Task: estimate the r2SCAN result for monoclinic CoMo₂Si₂ [C2/m].
Answer: volume of the conventional unit cell 263.1 Å³ and number of atoms in the cell 20

Q: What does PW91 give for tetragonal IrPd [P4/mmm]?
A: The volume of the conventional unit cell (Z = 1) is 29.71 Å³.

Task: estimate the vdW-DF3-opt2 result for TaWCo6 [P4/mmm].
Answer: volume of the conventional unit cell 91.89 Å³ and number of atoms in the cell 8

Q: What does PBE give for cubic Laves phase MgZn₂?
A: The volume of the conventional unit cell (Z = 8) is 401.1 Å³ and the volume per atom is 16.71 Å³.

Task: estimate the SCAN+rVV10 result for RbReF6 [Fm-3m].
Answer: volume of the conventional unit cell 801.0 Å³, number of formula units Z 4 and volume per atom 25.03 Å³

Q: What does r²SCAN+rVV10 give for Rb2KAmCl6 [R-3m]?
A: The volume of the conventional unit cell (hexagonal axes) is 1080 Å³ and the number of atoms in the cell is 30.

Task: estimate the SCAN+rVV10 result for SbAuNiSn [P3m1].
Answer: volume of the conventional unit cell (4 atoms) 77.12 Å³ and volume per atom 19.28 Å³

Task: estimate the r2SCAN result for CaSb2O4 [C2/m].
Answer: volume of the conventional unit cell 483.8 Å³ and number of atoms in the cell 28

Q: What does r2SCAN give for Ba2LiAg3In4 [P-4m2]?
A: The volume of the conventional unit cell is 270.5 Å³, the number of atoms in the cell is 10 and the volume per atom is 27.05 Å³.

Q: What does PET-MAD-S 1.6 (machine-learned potential) give for CuPt-ordered In2PAs [R3m]?
A: The volume of the conventional unit cell (hexagonal axes, 12 atoms) is 324.4 Å³ and the volume per atom is 27.04 Å³.

Task: estimate the PBE result for Al4P3As [P-4m2].
Answer: volume of the conventional unit cell (8 atoms) 172.0 Å³

Q: What does PET-OMat-S (machine-learned potential) give for rhombohedral SnSiGe₂ [R3m]?
A: The volume of the conventional unit cell (hexagonal axes) is 309.8 Å³ and the number of formula units Z is 3.